Within r2SCAN+rVV10, amorphous C₆₃B₂₀N₁₇ (ρ = 2.877 g/cm³) (remark: a learned potential made the glass) is found to have a 300 K min. thermal conductivity (Cahill-Pohl) of 1.9 W/m·K, a Cahill-Pohl minimum thermal conductivity at high temperature of 4.5 W/m·K, a longitudinal sound velocity of 13.7 km s⁻¹ and a transverse sound speed c_T of 7.86 km s⁻¹.

MoB2S4 (P3m1) was studied in r2SCAN+rVV10, where its bulk modulus B_0 equals 58 GPa.

Within r2SCAN + SOC, p-type carriers in orthorhombic KSCN is found to have a peak τ-scaled power factor σS²/τ at 300 K of 12 ×10¹⁰ W/(m K² s), a peak τ-scaled power factor σS²/τ at 600 K of 24 ×10¹⁰ W/(m K² s) and a peak τ-scaled power factor σS²/τ at 900 K of 31 ×10¹⁰ W/(m K² s).

Within r2SCAN+rVV10, ordered Mg₀.₂₅Cd₀.₅Zn₀.₂₅Se (I4̄) (at T = 300 K) is found to have a cubic anharmonic force as a percentage of the harmonic force at classical thermal displacements of 23, a percentage contribution of four-phonon processes to the scattering of heat-carrying phonons of 17 and a percentage of κ_lat carried by phonon coherences of 2.

hexagonal Mn₂P was studied in r2SCAN, where its minimum Mn–P interatomic distance equals 2.32 Å.

Holes in BaAgScF6 (P-31c) was studied in r2SCAN + SOC (remark: The holes are so heavy that they may hop rather than move in bands, which the calculation assumes), where its peak τ-scaled power factor σS²/τ at 300 K equals 0.90 ×10¹⁰ W/(m K² s), its peak τ-scaled power factor σS²/τ at 600 K equals 0.63 ×10¹⁰ W/(m K² s) and its peak τ-scaled power factor σS²/τ at 900 K equals 0.45 ×10¹⁰ W/(m K² s).

Experiment gives Mg (P63/mmc) a = 3.209, c = 5.209 Å (hcp). alpha-Mg was studied in BEEF-vdW, where its lattice parameter a equals 3.186 Å and its lattice constant c equals 5.232 Å.

Within r2SCAN, NiTh₄N₄ (I4/mmm) is found to have a mass density of 11.55 g cm⁻³, a formation energy with respect to competing phases of 27 meV/atom, an energy of cohesion of 6.82 eV atom⁻¹ and a N(E_F) of 0.43 per eV per atom.

Ba2PdPH (P21/m) was studied in r2SCAN + SOC, where its valence-band spin splitting Δ_v equals 0.00 meV, its k-linear spin-splitting coefficient of the valence band equals 0.00 eV Å, its spin splitting of the conduction band equals 0.00 meV and its spin-splitting strength α in the conduction band equals 0.00 eV Å.

Conduction-band electrons in chalcopyrite-type NaPN₂ was studied in r2SCAN + SOC, where its Seebeck coefficient α for a doping density of 1e+18/cm³ at 900 K equals -633 μV K⁻¹, its Seebeck coefficient α for a doping density of 1e+19/cm³ at 900 K equals -435 μV K⁻¹, its Seebeck coefficient α for a doping density of 1e+20/cm³ at 900 K equals -243 μV K⁻¹ and its Seebeck coefficient α for a doping density of 1e+21/cm³ at 900 K equals -98 μV K⁻¹.

Within r2SCAN+D3(BJ), HfTi₂S₆ (C2/m) is found to have a mass density of 4.273 g cm⁻³, a mean nearest-neighbour distance of 2.428 Å, a lattice parameter a of 12.99 Å, a unit-cell edge length b of 3.487 Å, a lattice constant c of 8.335 Å and a conventional unit cell angle β of 106.1 °.

ScGe₃ (Cmcm) was studied in PBEsol, where its volume equals 17.9 Å3/atom.

Within r2SCAN, Gd3Ru4Ge13 (Pm-3n) is found to have a site-projected magnetic moment of Ru of -0.02 Bohr magnetons.

I-42d ZnGeAs2(100) on F-43m GaP(100), fit 2 was studied in r2SCAN+rVV10 with dielectric-dependent hybrid r2SCAN band edges (remark: not checked against measurements), where its VBO (ZnGeAs₂ relative to GaP) equals 0.63 eV and its CBO (ZnGeAs₂ relative to GaP) equals -0.70 eV.

Within r2SCAN + SOC, conduction-band electrons in Bi₃In₃S₈ (R3̄m) (remark: The undoped crystal's own electrons and holes change the coefficient by 10 μV/K or more up to 10²⁰ per cm³ at 300 K, up to 10²¹ at 600 K and up to 10²¹ at 900 K, and the second set's often at heavier doping and lower temperature too. Those values hang on the overlap, and on giving electrons and holes the same relaxation time. r2SCAN can close a real gap. HSE06 gives these bands no gap) is found to have a peak τ-scaled power factor σS²/τ at 300 K of 0.12 ×10¹⁰ W/(m K² s), a peak τ-scaled power factor σS²/τ at 600 K of 0.31 ×10¹⁰ W/(m K² s) and a peak τ-scaled power factor σS²/τ at 900 K of 0.53 ×10¹⁰ W/(m K² s).

Within r2SCAN, Sr3Ag2Zn2P4 (P-3m1) is found to have a lattice parameter a of 4.290 Å, a lattice constant c of 15.39 Å, a mass density of 4.965 g cm⁻³, a mean nearest-neighbour distance of 2.656 Å, a shortest Ag–X distance (X in the first shell) of 2.477 Å and a maximum distance from Ag to its first-shell neighbors of 2.477 Å.